At the DFT-HSE06 level, SnS3 [P4/nmm] shows a unit-cell volume (8 atoms) of 179.1 Å³.
According to DFT-PBEsol, Cs2HgTe2 [Pbam] has a unit cell volume of 469.0 Å³, a number of formula units Z of 2 and a volume per atom of 46.90 Å³.
At the PET-MAD-S 1.6 (machine-learned potential) level, BaHLuTe2 [P4/mmm] shows a conventional cell volume of 149.5 Å³ and a number of atoms in the cell of 5.
According to r2SCANh, Ge2In4MgN8Zn [P1] has a cell volume (16 atoms) of 213.1 Å³.
At the DFT-HSE06 level, As2ILaO4 [P4/mmm] shows a conventional cell volume (8 atoms) of 130.9 Å³.
According to DFT-PBEsol, LaLiO6Ti2 [P4/mmm] has a unit cell volume of 114.6 Å³ and a number of formula units Z of 1.
At the r2SCAN+rVV10 level, Dy2PbTe4 [Pnma] shows a conventional cell volume of 945.8 Å³ and a number of formula units Z of 4.
At the AFQMC level, rock-salt CaO [Fm-3m] shows a cell volume V of 111.2 Å³ and a number of formula units Z of 4.
At the DFT (LDA) level, CsCl-type nitinol shows a volume of the conventional unit cell (Z = 1) of 25.33 Å³.
According to r2SCAN+U, AlFeO11Si4 [P1] has a volume of the conventional unit cell (17 atoms) of 230.4 Å³ and a volume per atom of 13.55 Å³.
At the DFT-PBEsol level, B2GaN4Sc [C2] shows a unit cell volume of 136.7 Å³, a number of formula units Z of 2 and a volume per atom of 8.546 Å³.
According to DFT-PBEsol, Nb2SSe [Cm] has a cell volume of 520.7 Å³ and a number of formula units Z of 8.
According to DFT-PBE, anti-K2NiF4-type Br2K4O has a cell volume of 457.7 Å³ and a number of atoms in the cell of 14.
At the r2SCAN+rVV10 level, PN2H [P212121] shows a unit cell volume of 151.2 Å³ and a number of formula units Z of 4.
According to DFT-PBEsol, AsGa4N2P [Pmm2] has a unit-cell volume of 126.9 Å³, a number of atoms in the cell of 8 and a volume per atom of 15.87 Å³.
According to r2SCAN+rVV10, O2Sn3 [P2_1] has a volume of the unit cell of 1690 Å³, a number of formula units Z of 16 and a volume per atom of 21.13 Å³.
According to PBE+D3(BJ), NbMo3S8 [Imm2] has a conventional cell volume of 420.0 Å³ and a number of formula units Z of 2.
At the HSE03 level, Au3Ga [Pm-3m] shows a unit cell volume (4 atoms) of 69.02 Å³ and a volume per atom of 17.25 Å³.
According to mBEEF, AlInSe6W [P-31c] has a cell volume V of 424.7 Å³, a number of atoms in the cell of 18 and a volume per atom of 23.59 Å³.
At the DFT-PBEsol level, VRu3 [Pm-3m] shows a unit cell volume (4 atoms) of 53.04 Å³ and a volume per atom of 13.26 Å³.
At the MS2 level, tetragonal erbium phosphate shows a cell volume V (24 atoms) of 277.4 Å³ and a volume per atom of 11.56 Å³.
At the DFT-PBEsol level, Sr5Pd [P4/mmm] shows a volume of the conventional unit cell of 249.1 Å³, a number of formula units Z of 1 and a volume per atom of 41.52 Å³.
According to MACE-MPA-0 (machine-learned potential), As2In2Sr [P6_3/mmc] has a unit-cell volume of 293.7 Å³ and a number of atoms in the cell of 10.
At the r2SCAN+SOC level, SrLuPt2Ga2 [P-3m1] shows a unit cell volume (Z = 1) of 128.1 Å³.